Calculated properties

[HSE06 hybrid DFT] BaGa2Pd2Sc (space group P-3m1), in the unit cell of BaYPd2Ga2: computed band-gap energy = 0.00 eV
[r2SCAN+rVV10] AlBN2 (space group Pm), -1.5% biaxial strain in the (100) plane: computed band-gap energy = 1.79 eV
[HSE06 hybrid DFT] PrCuSe2 (space group P21/c) (remark: 4f levels left out): computed Eg^dir = 1.60 eV
[Meep, on r2SCAN] NTaZr (space group P4/nmm): image contrast of the mask's dense lines = 96.6 %, mask ΔBF between two pitches = 4.9 nm
[r2SCAN+U] CaMnO12P3Ti (space group Cc): second-order elastic constant C46 = -3.6 GPa
[r2SCAN+SOC] cuprous phosphate (space group P-3m1) (remark: The undoped crystal's own electrons and holes change the coefficient by 10 μV/K or more up to 10¹⁹ per cm³ at 600 K and up to 10²⁰ at 900 K, and the second set's often at heavier doping and lower temperature too. Those values, of which some even have their sign reversed, hang on the gap, and on giving electrons and holes the same relaxation time. r2SCAN usually makes a gap too narrow. HSE06 gives these bands a gap of 1.96 eV): undoped thermopower at 600 K with ∇T along a = -478 μV/K, undoped thermopower at 900 K with ∇T along a = -351 μV/K, Seebeck coefficient Sc of the undoped material at 600 K = -350 μV/K, Seebeck coefficient Sc of the undoped material at 900 K = -185 μV/K
[r2SCAN meta-GGA] Cd2LiYb3 (space group P-3m1): ratio of absorption cross-section to particle volume for a small sphere suspended in water at wavelengths of 400 to 700 nm = 33 μm²/μm³, ratio of absorption cross-section to particle volume for a small sphere suspended in water at wavelengths of 700 to 1350 nm = 5.8 μm²/μm³
[r2SCAN meta-GGA] CoSn4Bi (space group C2/c): enthalpy of formation = 0.20 eV per atom
[r2SCAN+rVV10 with HSE06 band edges] cubic GaSb(111)A deposited on rhombohedral MoS2(0001): VBO (GaSb − MoS2) = 0.542 eV, CBO (GaSb − MoS2) = -0.254 eV
[r2SCAN+rVV10] S6SrTa2 (space group C2/m): principal EFG component Vzz at the Sr site = 3.29 ×10²¹ V/m², EFG asymmetry parameter η at the Sr site = 0.42, magnitude of CQ(Sr) = 24.3 MHz, highest zero-field quadrupole resonance frequency of the Sr nuclei = 3.99 MHz, principal EFG component Vzz at the Ta site = 11.1 ×10²¹ V/m², EFG asymmetry parameter η at the Ta site = 0.51
[DFT (PBEsol)] Hf2Ta3VC6 (space group P-3m1) (remark: without LO-TO splitting): highest Γ-point phonon frequency = 715 cm⁻¹
[r2SCAN+SOC] fergusonite yttrium orthoniobate, conduction-band electrons: S at carrier concentration 1e+18 cm⁻³ and T = 900 K = -808 μV/K, S at carrier concentration 1e+19 cm⁻³ and T = 900 K = -610 μV/K, S at carrier concentration 1e+20 cm⁻³ and T = 900 K = -412 μV/K, S at carrier concentration 1e+21 cm⁻³ and T = 900 K = -217 μV/K